Calculations on Nb4SiBi2 (I4/mcm) with DFT-r2SCAN yield an EFG tensor eigenvalue Vzz for Nb of -4.45 ×10²¹ V/m², an electric field gradient asymmetry η at the niobium nucleus of 0.99, a size of the Nb NMR quadrupolar coupling CQ of 34.4 MHz, a highest Nb NQR frequency of 5.25 MHz, an EFG tensor eigenvalue Vzz for Si of 3.16 ×10²¹ V/m² and an electric field gradient asymmetry η at the silicon nucleus of 0.00.

Calculations on rhombohedral KInSe2O8 (No. 148) with DFT-r2SCAN yield an EFG tensor eigenvalue Vzz for K of 1.86 ×10²¹ V/m², an electric field gradient asymmetry η at the potassium nucleus of 0.00, a size of the K NMR quadrupolar coupling CQ of 2.71 MHz, a highest K NQR frequency of 1.36 MHz, an EFG tensor eigenvalue Vzz for In of -2.08 ×10²¹ V/m² and an electric field gradient asymmetry η at the indium nucleus of 0.00.

With DFT-r2SCAN, we obtain for monoclinic Sr2AgP2O8 (No. 12) an EFG tensor eigenvalue Vzz for Ag of 5.40 ×10²¹ V/m², an electric field gradient asymmetry η at the silver nucleus of 0.76, an EFG tensor eigenvalue Vzz for Sr of 5.55 ×10²¹ V/m², an electric field gradient asymmetry η at the strontium nucleus of 0.80, a size of the Sr NMR quadrupolar coupling CQ of 40.9 MHz and a highest Sr NQR frequency of 6.46 MHz.

With r2SCAN+rVV10, we obtain for rhombohedral SnPaCl6 (No. 148) an EFG tensor eigenvalue Vzz for Sn of -0.101 ×10²¹ V/m², an electric field gradient asymmetry η at the tin nucleus of 0.00, an EFG tensor eigenvalue Vzz for Cl of 6.88 ×10²¹ V/m², an electric field gradient asymmetry η at the chlorine nucleus of 0.40, a size of the Cl NMR quadrupolar coupling CQ of 13.6 MHz and a highest Cl NQR frequency of 6.97 MHz.

With DFT-r2SCAN, we obtain for orthorhombic Ir2CoCr (No. 63) an EFG tensor eigenvalue Vzz for Cr of -0.75 ×10²¹ V/m², an electric field gradient asymmetry η at the chromium nucleus of 0.75, a size of the Cr NMR quadrupolar coupling CQ of 2.72 MHz, a highest Cr NQR frequency of 1.48 MHz and an EFG tensor eigenvalue Vzz for Co of 1.35 ×10²¹ V/m².

With DFT-r2SCAN, we obtain for orthorhombic Nb2CoS4 (No. 58) an EFG tensor eigenvalue Vzz for Co of 4.02 ×10²¹ V/m², an electric field gradient asymmetry η at the cobalt nucleus of 0.19, a size of the Co NMR quadrupolar coupling CQ of 40.8 MHz, a highest Co NQR frequency of 8.72 MHz, an EFG tensor eigenvalue Vzz for Nb of -3.36 ×10²¹ V/m² and an electric field gradient asymmetry η at the niobium nucleus of 0.11.

Calculations on hexagonal AlNi2Sc (No. 194) with DFT-r2SCAN yield an EFG tensor eigenvalue Vzz for Sc of 5.43 ×10²¹ V/m², an electric field gradient asymmetry η at the scandium nucleus of 0.00, a size of the Sc NMR quadrupolar coupling CQ of 28.9 MHz, a highest Sc NQR frequency of 6.19 MHz, an EFG tensor eigenvalue Vzz for Ni of -2.26 ×10²¹ V/m² and an electric field gradient asymmetry η at the nickel nucleus of 0.00.

Calculations on monoclinic GaNi6Y2 (No. 12) with DFT-r2SCAN yield an EFG tensor eigenvalue Vzz for Y of 0.81 ×10²¹ V/m², an electric field gradient asymmetry η at the yttrium nucleus of 0.24, an EFG tensor eigenvalue Vzz for Ga of -6.27 ×10²¹ V/m², an electric field gradient asymmetry η at the gallium nucleus of 0.17, a size of the Ga NMR quadrupolar coupling CQ of 25.9 MHz and a highest Ga NQR frequency of 13.0 MHz.

Calculations on rhombohedral IrPr2K2O7 (No. 167) with DFT-r2SCAN yield an EFG tensor eigenvalue Vzz for K of -3.58 ×10²¹ V/m², an electric field gradient asymmetry η at the potassium nucleus of 0.00, a size of the K NMR quadrupolar coupling CQ of 5.22 MHz and a highest K NQR frequency of 2.61 MHz.

With r2SCAN+rVV10, we obtain for tetragonal TcCs2I5Br (No. 107) an EFG tensor eigenvalue Vzz for Cs of 0.71 ×10²¹ V/m², an electric field gradient asymmetry η at the cesium nucleus of 0.23, a size of the Cs NMR quadrupolar coupling CQ of 0.059 MHz, a highest Cs NQR frequency of 0.013 MHz, an EFG tensor eigenvalue Vzz for Tc of -0.87 ×10²¹ V/m² and an electric field gradient asymmetry η at the technetium nucleus of 0.10.

With r2SCAN+rVV10, we obtain for InBr2F (Immm) an EFG tensor eigenvalue Vzz for In of -0.76 ×10²¹ V/m², an electric field gradient asymmetry η at the indium nucleus of 0.38, a size of the In NMR quadrupolar coupling CQ of 14.2 MHz, a highest In NQR frequency of 2.35 MHz, an EFG tensor eigenvalue Vzz for Br of -29.0 ×10²¹ V/m² and an electric field gradient asymmetry η at the bromine nucleus of 0.33.

Calculations on monoclinic Bi2Sr4O (No. 11) with r2SCAN+rVV10 yield an EFG tensor eigenvalue Vzz for O of -0.80 ×10²¹ V/m², an electric field gradient asymmetry η at the oxygen nucleus of 0.03, a size of the O NMR quadrupolar coupling CQ of 0.495 MHz and a highest O NQR frequency of 0.148 MHz.

Calculations on tetragonal InNi2Pr2 (No. 127) with DFT-r2SCAN yield an EFG tensor eigenvalue Vzz for Ni of 5.71 ×10²¹ V/m², an electric field gradient asymmetry η at the nickel nucleus of 0.07, a size of the Ni NMR quadrupolar coupling CQ of 22.4 MHz, a highest Ni NQR frequency of 11.2 MHz, an EFG tensor eigenvalue Vzz for In of 6.32 ×10²¹ V/m² and an electric field gradient asymmetry η at the indium nucleus of 0.00.

Calculations on orthorhombic Bi2SnIn8 (No. 71) with DFT-r2SCAN yield an EFG tensor eigenvalue Vzz for Sn of 9.76 ×10²¹ V/m², an electric field gradient asymmetry η at the tin nucleus of 0.09, an EFG tensor eigenvalue Vzz for Bi of 15.3 ×10²¹ V/m², an electric field gradient asymmetry η at the bismuth nucleus of 0.96, a size of the Bi NMR quadrupolar coupling CQ of 156 MHz and a highest Bi NQR frequency of 23.9 MHz.

With r2SCAN+rVV10, we obtain for monoclinic Li2Ge3Br8 (No. 12) an EFG tensor eigenvalue Vzz for Li of -0.011 ×10²¹ V/m², an electric field gradient asymmetry η at the lithium nucleus of 0.92, a size of the Li NMR quadrupolar coupling CQ of 0.010 MHz and a highest Li NQR frequency of 0.006 MHz.

Calculations on monoclinic FeMnLaSrO6 (No. 8) with r2SCAN+U yield an EFG tensor eigenvalue Vzz for Fe of 0.39 ×10²¹ V/m² and an electric field gradient asymmetry η at the iron nucleus of 0.38.